Simulation summary

compound; symmetry; case; functional; remark; result
Pb6PoS5; C2/m; -; r2SCAN+rVV10; -; "electric field gradient V_zz at Po -7.50 ×10²¹ V/m²; Po-site field-gradient asymmetry parameter 0.83"
MgRh₄Ir; C2/m; -; r²SCAN; -; maximum ρλ over the transport axes 10.3 ×10⁻¹⁶ Ω m²
LaY₃B₂₄; P4/mmm; -; r²SCAN; -; "average net Bader charge per La atom 1.74 e; average net Bader charge per Y atom 1.94 e; average net Bader charge per B atom -0.31 e"
ordered CdS₀.₅Te₀.₅(100) surface; Pmn2₁; 6.5 Å film; BLYP+D3; doubtful: it includes the strain energy of another functional's geometry; E_surf 0.53 J/m²